Simulation summary

Task: estimate the r2SCAN result for ZnCu₃Pt₄ [I4/mmm, #139].
Answer: plasma energy ħω_p 5.65 eV, square root of the mean-square Fermi velocity 6.83 ×10⁵ m/s, ρ·λ 11.5 ×10⁻¹⁶ Ω m², lowest Drude plasma frequency 5.34 eV, maximum plasma frequency 5.79 eV and electrical resistivity times electron mean free path (ρ·λ) for transport along the best axis 10.5 ×10⁻¹⁶ Ω m²